DFT results

Task: estimate the r²SCAN result for Mg4SnSi in P4/mmm.
Answer: Bader volume averaged over Mg sites 7.6 Å3, Bader volume averaged over Sn sites 58.1 Å3 and Bader volume averaged over Si sites 52.0 Å3

In experiments on SiC (phase not stated), the mean surface energy is 2.8 J/m² (ceramic).
Q: What does r²SCAN give for 10H-SiC(11-21) surface in P3m1, no. 156 (remark: may be polar)?
A: The γ_surf is 3.30 J m-2.

Q: What does r²SCAN give for Nb3ZrN5 in Cm, no. 8?
A: The shear modulus is 151 GPa and the Young's modulus E is 377 GPa.

Q: What does HSE06 give for K2HfSnS4 in P2/m?
A: The calculated smallest direct gap is 0.79 eV, the calculated band gap in the presence of spin-orbit coupling is 0.59 eV and the calculated lowest direct bandgap including spin-orbit interaction is 0.79 eV.

Q: What does r²SCAN give for ZnPt2RhSc4 in R-3m, no. 166?
A: The lattice parameter a is 4.624 Å, the lattice constant c is 22.75 Å, the crystallographic density Dx is 8.733 g/cm³, the mean NN distance is 2.805 Å and the minimum interatomic distance is 2.791 Å.

Task: estimate the r²SCAN result for Ag3Sr2 in Cmcm, no. 63.
Answer: T_vis of a 10 nm film 41 %, spectral extent of optical hyperbolicity 0.00 eV and mean imaginary part of the interband dielectric function from 800 to 2500 nm 24

Task: estimate the r2SCAN and r2SCAN+rVV10 result for Ag2MgSnTe4 in I-42m.
Answer: ion-clamped dielectric constant 9.54, ionic contribution to the dielectric constant 1.93, index of refraction 3.09, optical anisotropy Δn 0.170, sub-gap reflectivity R 0.261 and electronic polarizability 46.7 Å³ per formula unit

Task: estimate the r2SCAN+U+rVV10 shifted to the HSE06 gap result for TiMnTlCl6 in Cc, no. 9.
Answer: calculated blueshift of the absorption onset from the bandgap 0.17 eV, E_onset (direct absorption, α = 10/μm) 4.62 eV, direct absorption coefficient at 589 nm 0.00 per μm and ideal solar cell efficiency for a 0.5 μm thick absorber with direct absorption only 4.9 %

Q: What does r²SCAN give for Pt5GeSb in P4/mmm, no. 123?
A: The Bader volume averaged over Pt sites is 17.9 Å3, the Bader volume averaged over Ge sites is 12.2 Å3 and the Bader volume averaged over Sb sites is 16.7 Å3.

Q: What does r²SCAN give for TiScGe in P4/nmm, no. 129?
A: The B0 is 104 GPa.

Task: estimate the r2SCAN+rVV10 with HSE06 band edges result for the CoB(210) (Pnma)/MoO3(100) (Pnma) interface (remark: this method failed a lab check: a barrier's change between two metals on one substrate).
Answer: n-type barrier height 0.26 eV and p-type barrier height 2.94 eV

Q: What does r2SCAN+rVV10 give for Pnma SrY2O4(001) on P41212 SiO2(100)?
A: The minimum interfacial distance is 1.59 Å.

Q: What does r2SCAN+U+rVV10 give for α-VO5S (remark: without LO-TO splitting)?
A: The ω_max(Γ) is 1161 cm-1.

Task: estimate the HSE06 result for orthorhombic NiGe in Pnma (+1.6% biaxial strain in the (010) plane, other dimensions held) (remark: without LO-TO splitting).
Answer: ω_max(Γ) 262 cm-1

Q: What does r²SCAN give for ordered Sr0.5Ca0.5SnO3 in Pmc2_1, no. 26 (at 300 K)?
A: The κ_lat is 4.9 W/mK, the lattice thermal conductivity κl in the absence of isotopic disorder is 5.0 W/mK, the lattice thermal conductivity at a crystallite size of 100 nm is 3.5 W/mK, the phononic thermal diffusivity is 1.9 mm²/s, the constant-volume heat capacity is 2.58 MJ/(m³ K) and the specific-heat-weighted anharmonic phonon linewidth in percent of frequency is 2.3.

Task: estimate the r2SCAN+rVV10, from the optical spectrum result for InSn4Sb7 in P3m1.
Answer: free-carrier plasma frequency ωp 1.66 eV

Q: What does r²SCAN give for FeCu4Se4 in I-42m, no. 121?
A: The stiffness matrix element C11 is 93.5 GPa, the stiffness matrix element C12 is 54.8 GPa, the stiffness matrix element C13 is 59.8 GPa, the stiffness matrix element C33 is 99.8 GPa, the stiffness matrix element C44 is 31.7 GPa and the stiffness matrix element C66 is 36.5 GPa.

Q: What does r2SCAN with HSE06 band edges give for interstitial Os in LiMg4Os2H13 in P63/mmc (in equilibrium with the phases into which the crystal would decompose) (remark: further charges may be stable)?
A: The ΔHf (EF = E_VBM + Eg/2) is 3.08 eV.

Q: What does r²SCAN give for BiAg5 in Cmmm, no. 65?
A: The B0 is 85 GPa.

Q: What does r2SCAN+rVV10 shifted to the HSE06 gap give for TaTlOBr2Cl2 in C2, no. 5?
A: The b-axis refractive index at 589 nm is 2.26, the refractive index n at 3° from [100] (λ = 589 nm) is 2.27 and the refractive index approximately perpendicular to (001) at a wavelength of 589 nm is 2.46.

Task: estimate the r2SCAN+U result for Co3OF5 in P-1, no. 2.
Answer: electron effective mass mn* (density of states) 8.2 m₀, conduction band effective density of states Nc at 300 K 5.9e+20 per cm³, energy separation to the next conduction band of the same spin 0.08 eV, energy of the opposite-spin conduction band minimum above the CBM 2.18 eV, effective mass of a hole (m*h) 15 m₀ and hole density-of-states effective mass 8.9 m₀

Task: estimate the PET-MAD-S 1.6 (machine-learned potential) result for Ca3GeN3 in R-3, no. 148.
Answer: lowest Γ-point phonon frequency excluding acoustic modes (imaginary reported as negative) 147.3 cm-1, lattice thermal conductivity (κxx + κyy + κzz)/3 at 300 K 6.745 W/mK, in-plane (⊥ c) lattice thermal conductivity at 300 K 6.980 W/mK, c-axis phonon thermal conductivity κph at T = 300 K 6.274 W/mK and lattice thermal conductivity (κxx + κyy + κzz)/3 at 300 K with one isotope per element 6.816 W/mK

Task: estimate the r2SCAN with HSE06 band edges result for N incorporated on the Se sublattice (N_Se) in TiCu2Se3 in C2/m, no. 12 (site 4i at 0.09 0 0.84, in the growth that favours it most).
Answer: formation energy in the 0 charge state with the Fermi level at the valence band maximum 2.08 eV and formation energy in the -1 charge state with the Fermi level at the valence band maximum 2.10 eV

Q: What does r2SCAN + SOC give for ThSe2 in Pnma (remark: The undoped crystal's own electrons and holes change the coefficient by 10 μV/K or more up to 10¹⁸ per cm³ at 900 K, and the second set's often at heavier doping and lower temperature too. Those values hang on the gap, and on giving electrons and holes the same relaxation time. r2SCAN usually makes a gap too narrow. HSE06 gives these bands a gap of 1.03 eV)?
A: The undoped Seebeck coefficient at 600 K in the density-of-states scattering model is 82 μV K⁻¹ and the undoped Seebeck coefficient at 900 K in the density-of-states scattering model is -64 μV K⁻¹.